DFT results

## tetragonal MgPb4Se2Te3 (I4mm)
r²SCAN results
theoretical lowest direct bandgap: 0.782 eV

## trigonal Cd3S3TeZn(11-20) surface (P3m1), 8.3 Å thick layer
HISS results
theoretical lowest direct bandgap: 2.723 eV

## orthorhombic Al2B3In3P8 (P222)
GGA-PBEsol results
theoretical lowest direct bandgap: 0.424 eV

## cubic perovskite strontium metasilicate
B3PW91 results
theoretical lowest direct bandgap: 5.602 eV

## tetragonal Ag2BeS4Sn (I-42m)
r2SCAN0 results
theoretical lowest direct bandgap: 2.530 eV

## cubic PPdY (F-43m)
HSE results
theoretical lowest direct bandgap: 1.429 eV
m_h* (harmonic average over directions): 0.160 m_0

## triclinic C18H16N2O4 (P-1)
r²SCAN results
theoretical lowest direct bandgap: 2.921 eV

## monoclinic Al4N3P (Pm)
HSE results
theoretical lowest direct bandgap: 1.509 eV

## trigonal ordered CdS0.25Te0.75 (P3m1)
GGA-PBEsol results
theoretical lowest direct bandgap: 0.228 eV

## rocksalt barium oxide (Fm-3m), -1.2% biaxial strain parallel to (001)
DSH results
theoretical lowest direct bandgap: 4.611 eV
lab value: unstrained BaO (NaCl type, Fm-3m): smallest direct gap 3.98 eV (single crystal, 2 K, direct gap at X point)

## trigonal La2LuO9Y3 (P3m1), (10-10) in-plane biaxial strain of +1.6%, no out-of-plane cell relaxation
HSE results
theoretical lowest direct bandgap: 5.579 eV
strain energy: 6.056 meV per atom
direction-averaged in-plane stress σ_ip (positive for tension): 4.335 GPa

## cubic ordered Mg0.75Hg0.25Te (P-43m), 2 GPa
RS-DDH+SOC results
theoretical lowest direct bandgap: 1.990 eV

## Zn3Ga2Se6 (R3), -1% biaxial strain in the (10-10) plane
LDA results
theoretical lowest direct bandgap: 1.148 eV

## CTe2 (Pa-3), at 6 GPa
rVV10 results
theoretical lowest direct bandgap: 0.443 eV

## rhombohedral MgS2Sn (R-3m), 2 GPa
r²SCAN results
remark: doubtful: the gap is so narrow that the bands may be crossed or inverted
theoretical lowest direct bandgap: 0.796 eV

## triclinic GaPSSe3 (P1), (001) in-plane biaxial strain of +1.5%, no out-of-plane cell relaxation
HSE results
theoretical lowest direct bandgap: 2.974 eV

## trigonal AsClSe (P3m1)
HSE03 results
theoretical lowest direct bandgap: 1.736 eV

## trigonal Al2Mg2S3Te2 (P-3m1)
vdW-DF3-opt1 results
theoretical lowest direct bandgap: 2.696 eV

## orthorhombic CuLuO3 (Pbcm), sheared by +2.25% between the [010] and [001] axes
sX-LDA results
theoretical lowest direct bandgap: 2.930 eV
median of the optical transition energies: 5.435 eV

## rhombohedral GeIn2O6Zn (R3)
HSE results
theoretical lowest direct bandgap: 3.362 eV

## Ga2AlB2As5 (Cm), (010) surface, 7.4 Å film
HISS results
theoretical lowest direct bandgap: 1.760 eV

## orthorhombic Cs2HfO3 (Cmcm)
HSE results
theoretical lowest direct bandgap: 5.477 eV

## orthorhombic zinc metagermanate (ZnGeO3) (Amm2)
GGA-PBEsol results
theoretical lowest direct bandgap: 1.346 eV

## trigonal C4Si3Ti (P3m1), +2.4% uniaxial deformation along [0001]
DD-RSH-CAM results
theoretical lowest direct bandgap: 2.127 eV